formula, space group, method, density ρ [g/cm3], ⟨dNN⟩ [Å], cell parameter a [Å], b [Å], cell parameter along the c axis [Å], interaxial angle β in the conventional cell [degrees]
RuCo4Rh4, Cm, PBEsol, 11.39, 2.532, 10.98, 3.615, 7.745, 134.8